Simulation summary

Rb<sub>4</sub>BaU<sub>3</sub>O<sub>12</sub> in Fmm2 (no spin) was studied in r²SCAN+rVV10, where its mass per unit volume equals 6.01 g/cm^3 and its cohesion energy equals 5.89 eV/atom.

ErNb<sub>3</sub>C<sub>4</sub> in R-3m was studied in r2SCAN, where its mass per unit volume equals 8.51 g/cm^3, its signed distance to the hull of all other phases (positive above) equals 0 meV per atom and its electronic density of states at the Fermi level N(E<sub>F</sub>) equals 0.33 per eV per atom.

chlorine azide in Cmc2<sub>1</sub> was studied in r²SCAN+D4, where its mass per unit volume equals 1.71 g/cm^3 and its signed distance to the hull of all other phases (positive above) equals 804 meV per atom.

Within r2SCAN, Ta<sub>3</sub>RuC<sub>3</sub> in P4/mmm is found to have a mass per unit volume of 13.84 g/cm^3, a signed distance to the hull of all other phases (positive above) of -27 meV per atom, a cohesion energy of 8.19 eV/atom and an electronic density of states at the Fermi level N(E<sub>F</sub>) of 0.22 per eV per atom.

Pd<sub>3</sub>S<sub>4</sub>Cl<sub>2</sub> in P-1 was studied in rev-vdW-DF2, where its mass per unit volume equals 4.70 g/cm^3 and its signed distance to the hull of all other phases (positive above) equals 48 meV per atom.

Within PBEsol, powellite (calcium molybdenum oxide) is found to have a mass per unit volume of 4.329 g/cm^3, an average nearest-neighbor distance ⟨d<sub>NN</sub>⟩ of 1.887 Å, a cell length a of 5.210 Å, a cell parameter along the c axis of 11.31 Å and an average distance from the Ca site to its 8 nearest neighbors of 2.439 Å. When it is measured, the density is 4.255 g/cm³ (single crystal, 298 K) and a = 5.23, c = 11.44 Å.

trifluorosilanol in C222<sub>1</sub> was studied in r²SCAN+rVV10, where its mass per unit volume equals 3.29 g/cm^3 and its cohesion energy equals 4.88 eV/atom.

Within r²SCAN+U+rVV10, Tl3CrBrCl4 in I4/mcm is found to have a mass per unit volume of 5.76 g/cm^3 and a signed distance to the hull of all other phases (positive above) of 92 meV per atom.

Within r²SCAN+rVV10, Zr<sub>2</sub>AsTe<sub>2</sub> in R-3m is found to have a mass per unit volume of 6.50 g/cm^3, a signed distance to the hull of all other phases (positive above) of -18 meV per atom, a cohesion energy of 5.20 eV/atom and an electronic density of states at the Fermi level N(E<sub>F</sub>) of 0.34 per eV per atom.

Within vdW-DF-cx, magnesium tetrahydroaluminate in P-3m1 is found to have a mass per unit volume of 1.04 g/cm^3 and a signed distance to the hull of all other phases (positive above) of 55 meV per atom. Experiment gives it a density of 1.1 g/cm³.

Within PBE, Lu4Ir7Ge6 in Im-3m is found to have a mass per unit volume of 14.25 g/cm^3, a signed distance to the hull of all other phases (positive above) of -123 meV per atom, a cohesion energy of 6.16 eV/atom and an electronic density of states at the Fermi level N(E<sub>F</sub>) of 0.33 per eV per atom.

Within PBE, HfCuSn in P6<sub>3</sub>mc is found to have a mass per unit volume of 10.66 g/cm^3, a signed distance to the hull of all other phases (positive above) of -16 meV per atom, a cohesion energy of 4.63 eV/atom and an electronic density of states at the Fermi level N(E<sub>F</sub>) of 0.36 per eV per atom.

Within r2SCAN, Ti<sub>3</sub>Ni<sub>16</sub>Ru<sub>4</sub>P<sub>6</sub> in Cm is found to have a mass per unit volume of 8.09 g/cm^3, a signed distance to the hull of all other phases (positive above) of 4 meV per atom, a cohesion energy of 5.17 eV/atom and an electronic density of states at the Fermi level N(E<sub>F</sub>) of 0.51 per eV per atom.

Within r2SCAN, LiMgPtSn in F-43m is found to have a mass per unit volume of 8.59 g/cm^3, a signed distance to the hull of all other phases (positive above) of -38 meV per atom, a cohesion energy of 3.77 eV/atom and an electronic density of states at the Fermi level N(E<sub>F</sub>) of 0.26 per eV per atom.

Within r²SCAN+rVV10, PbThOSe<sub>2</sub> in P4/nmm is found to have a mass per unit volume of 9.02 g/cm^3, a signed distance to the hull of all other phases (positive above) of 74 meV per atom and a cohesion energy of 5.70 eV/atom.

Cs<sub>4</sub>Sn<sub>3</sub>I<sub>12</sub> in R-3m was studied in r²SCAN+rVV10, where its mass per unit volume equals 4.73 g/cm^3, its signed distance to the hull of all other phases (positive above) equals 12 meV per atom, its cohesion energy equals 2.69 eV/atom and its electronic density of states at the Fermi level N(E<sub>F</sub>) equals 0.13 per eV per atom.

NaCu<sub>2</sub>NbS<sub>4</sub> in P-42m was studied in r²SCAN+rVV10, where its mass per unit volume equals 3.25 g/cm^3, its signed distance to the hull of all other phases (positive above) equals 35 meV per atom and its cohesion energy equals 4.42 eV/atom.

Within r2SCAN, TcO<sub>2</sub>·2H<sub>2</sub>O in C2/c is found to have a mass per unit volume of 3.94 g/cm^3, a signed distance to the hull of all other phases (positive above) of 80 meV per atom, a cohesion energy of 4.17 eV/atom and an electronic density of states at the Fermi level N(E<sub>F</sub>) of 0.08 per eV per atom.

Within r2SCAN, LiMg2Be2B in R-3m is found to have a mass per unit volume of 1.58 g/cm^3, a signed distance to the hull of all other phases (positive above) of 67 meV per atom, a cohesion energy of 3.14 eV/atom and an electronic density of states at the Fermi level N(E<sub>F</sub>) of 0.19 per eV per atom.

Er<sub>3</sub>CuSiS<sub>7</sub> in P6<sub>3</sub> was studied in r2SCAN, where its mass per unit volume equals 5.78 g/cm^3 and its signed distance to the hull of all other phases (positive above) equals -15 meV per atom. Measurements on it find a density of 5.785 g/cm³ (hexagonal, calculated from X-ray cell).

Within r2SCAN, PuMnH<sub>8</sub> in P4/nnc is found to have a mass per unit volume of 7.22 g/cm^3, a signed distance to the hull of all other phases (positive above) of 84 meV per atom and a cohesion energy of 2.68 eV/atom.

Eu<sub>2</sub>Cu<sub>6</sub>P<sub>5</sub> in I4/mmm was studied in r2SCAN, where its mass per unit volume equals 7.01 g/cm^3, its signed distance to the hull of all other phases (positive above) equals -1 meV per atom, its cohesion energy equals 4.03 eV/atom and its electronic density of states at the Fermi level N(E<sub>F</sub>) equals 0.23 per eV per atom.

CrFeCoGe in I-4m2 was studied in r2SCAN, where its mass per unit volume equals 8.43 g/cm^3, its signed distance to the hull of all other phases (positive above) equals 166 meV per atom, its cohesion energy equals 4.14 eV/atom and its electronic density of states at the Fermi level N(E<sub>F</sub>) equals 0.39 per eV per atom.

Within PBE, PaRhGa<sub>2</sub> in Cmcm is found to have a mass per unit volume of 10.71 g/cm^3, a signed distance to the hull of all other phases (positive above) of 35 meV per atom, a cohesion energy of 5.13 eV/atom and an electronic density of states at the Fermi level N(E<sub>F</sub>) of 0.50 per eV per atom.

BiAs<sub>3</sub>Te<sub>6</sub> in R-3m was studied in r²SCAN+rVV10, where its mass per unit volume equals 6.63 g/cm^3, its signed distance to the hull of all other phases (positive above) equals 40 meV per atom and its cohesion energy equals 2.71 eV/atom.

AuTcCl<sub>6</sub> in P-1 was studied in r2SCAN, where its mass per unit volume equals 4.37 g/cm^3, its signed distance to the hull of all other phases (positive above) equals 52 meV per atom and its cohesion energy equals 2.90 eV/atom.

YHgTlPb in P42/mmc was studied in r2SCAN, where its mass per unit volume equals 11.13 g/cm^3, its signed distance to the hull of all other phases (positive above) equals 10 meV per atom, its cohesion energy equals 2.75 eV/atom and its electronic density of states at the Fermi level N(E<sub>F</sub>) equals 0.44 per eV per atom.

Pt<sub>2</sub>InSb in P-6m2 was studied in r2SCAN, where its mass per unit volume equals 12.76 g/cm^3, its signed distance to the hull of all other phases (positive above) equals -1 meV per atom, its cohesion energy equals 4.65 eV/atom and its electronic density of states at the Fermi level N(E<sub>F</sub>) equals 0.36 per eV per atom.

K3Si2F11 in C2/m was studied in r²SCAN+rVV10, where its mass per unit volume equals 2.91 g/cm^3, its signed distance to the hull of all other phases (positive above) equals 23 meV per atom and its cohesion energy equals 4.82 eV/atom.

LaMnO<sub>4</sub> in I4<sub>1</sub>/a was studied in PBE, where its mass per unit volume equals 5.27 g/cm^3, its signed distance to the hull of all other phases (positive above) equals 49 meV per atom and its cohesion energy equals 5.83 eV/atom.

Within PBEsol, YbAuSb in P6<sub>3</sub>mc is found to have a mass per unit volume of 11.75 g/cm^3 and an electronic density of states at the Fermi level N(E<sub>F</sub>) of 0.21 per eV per atom.

thallium gallium selenide in I4/mcm was studied in r²SCAN+rVV10, where its mass per unit volume equals 6.94 g/cm^3, its signed distance to the hull of all other phases (positive above) equals -81 meV per atom and its cohesion energy equals 3.37 eV/atom. In experiments on it, the density is 6.72 g/cm³ (TlSe type, high-pressure form II, directly measured density).